First-principles data

| Compound | Symmetry | Case | Method | Remark | Result |
|---|---|---|---|---|---|
| Cd3Hg2Se5 (cadmium mercury selenide) | R3m, No. 160 | under biaxial strain of -1% in the (10-10) plane | DFT-r2SCAN | - | lowest ω_opt(Γ) (< 0 if imaginary) 16.39 cm-1 |
| Cs2PdSe2 (cesium palladium selenide) | Immm, No. 71 | - | DFT-PBEsol | - | lowest ω_opt(Γ) (< 0 if imaginary) 43.17 cm-1 |
| CuNa2AsS4 | I-42m, No. 121 | with the lattice vectors of Na2CuSbS4 | HSEsol | - | lowest ω_opt(Γ) (< 0 if imaginary) 71.79 cm-1 |
| TaZr2Ge6 (tantalum zirconium germanide) | C222, No. 21 | - | DFT-PBEsol | - | lowest ω_opt(Γ) (< 0 if imaginary) 89.10 cm-1; EPC constant λ 0.307; 300 K electron mean free path 10.69 nm |
| Y2ZrP3 (yttrium zirconium phosphide) | I4/mmm, No. 139 | under biaxial strain of -1% in the (001) plane | DFT-r2SCAN | - | lowest ω_opt(Γ) (< 0 if imaginary) 106.6 cm-1 |
| CaAlF6 (calcium aluminum fluoride) | Fm-3m, No. 225 | +0.75% uniaxial strain parallel to [111] | DFT-HSE06 | - | lowest ω_opt(Γ) (< 0 if imaginary) 17.32 cm-1 |
| Cu2SnTe3 (copper tin telluride) | Imm2, No. 44 | at 4.5 GPa | DFT-PBEsol | - | lowest ω_opt(Γ) (< 0 if imaginary) 36.74 cm-1 |
| PtTe | R-3m | +2.4% uniaxial strain along [1-100], other dimensions held | r²SCAN+D3(BJ) | - | lowest ω_opt(Γ) (< 0 if imaginary) 85.11 cm-1 |
| BrCl | Cmcm, No. 63 | under biaxial strain of -0.5% in the (100) plane | PBEsol+D4 | doubtful: it relaxed to a cell whose proportions differ from the given one's by over 8% | lowest ω_opt(Γ) (< 0 if imaginary) 46.61 cm-1 |
| VTaCSe2 | P3m1, No. 156 | with the lattice vectors of TaNbCSe2 | r²SCAN+D3(BJ) | - | lowest ω_opt(Γ) (< 0 if imaginary) 100.2 cm-1 |
| TiN (titanium nitride) | - | under biaxial strain of +2% in the (111) plane | GFN1-xTB (tight binding) | - | lowest ω_opt(Γ) (< 0 if imaginary) 264.4 cm-1 |
| VHfSi2C4 | P3m1, No. 156 | - | DFT-HSE06 | - | lowest ω_opt(Γ) (< 0 if imaginary) 71.67 cm-1 |
| ZrTiAs2 (zirconium titanium arsenide) | P6_3mc, No. 186 | - | DFT-PBEsol | - | lowest ω_opt(Γ) (< 0 if imaginary) 103.0 cm-1 |
| SrCdCr2O8 | I-4m2 | - | CAM-B3LYP+SOC | - | lowest ω_opt(Γ) (< 0 if imaginary) -58.84 cm-1 |
| TiZr2CN2 | P3m1, No. 156 | - | PET-OMAD-S (machine-learned potential) | - | lowest ω_opt(Γ) (< 0 if imaginary) 147.7 cm-1 |
| intermetallic Ta2W2Mo | I4mm, No. 107 | +3% uniaxial strain parallel to [100] | DFT-r2SCAN | - | lowest ω_opt(Γ) (< 0 if imaginary) 92.12 cm-1 |
| intermetallic Sc2HfIr2 | P-3m1, No. 164 | +1.5% uniaxial strain parallel to [11-20] | PET-MAD-S 1.6 (machine-learned potential) | - | lowest ω_opt(Γ) (< 0 if imaginary) 114.1 cm-1 |
| Li2BaTe2 (lithium barium telluride) | I4/mmm, No. 139 | - | MACE-MPA-0 (machine-learned potential) | - | lowest ω_opt(Γ) (< 0 if imaginary) 54.62 cm-1 |
| SrPdCuGe2 (strontium palladium copper germanide) | I-4m2, No. 119 | at 12 GPa | PET-OMAD-S (machine-learned potential) | - | lowest ω_opt(Γ) (< 0 if imaginary) 76.27 cm-1 |
| GeRu2O6 | P-31m, No. 162 | - | DFT-HSE06 | doubtful | lowest ω_opt(Γ) (< 0 if imaginary) -1424 cm-1 |
| CuI | C2/m | - | r²SCAN+D3(BJ) | - | lowest ω_opt(Γ) (< 0 if imaginary) -58.13 cm-1 |
| Ga2B2AsP3 | Pm, No. 6 | with the lattice vectors of Al2B2AsP3 | DFT-r2SCAN | - | lowest ω_opt(Γ) (< 0 if imaginary) 86.88 cm-1 |
| Sc2InAlN4 | Pm | -2% uniaxial strain along [010] | DFT-PBEsol | - | lowest ω_opt(Γ) (< 0 if imaginary) 109.0 cm-1; mean clamped-ion dielectric constant 6.432; n∞ (orientational average) 2.536 |
| Cu2SnO2 (copper tin oxide) | C2/c, No. 15 | with the lattice vectors of Cu2PbO2 | DFT-r2SCAN | - | lowest ω_opt(Γ) (< 0 if imaginary) 26.91 cm-1 |